{"compound": "AsGePZn", "space_group": "Cc, #9", "method": "GW (G0W0@r2SCAN)", "theoretical bandgap [eV]": 1.67}
{"compound": "Re7Os", "space_group": "P-6m2", "method": "r2SCAN", "theoretical bandgap [eV]": 0.00}
{"compound": "Bi2O5Ti", "space_group": "C2/c, #15", "method": "HSE06", "theoretical bandgap [eV]": 4.07}
{"compound": "Au2K2Te4Zr", "space_group": "C222, #21", "method": "HSE06", "theoretical bandgap [eV]": 1.16}